Computed values

According to r²SCAN, orthorhombic CuMg2Sc (Cmcm) has a 3d orbital population per Sc atom (occupied states) of 2.0, a Sc 3d-band center vs. E_F (occupied states) of -1.33 eV, a 3d orbital population per Cu atom (occupied states) of 9.8 and a Cu 3d-band center vs. E_F (occupied states) of -3.37 eV.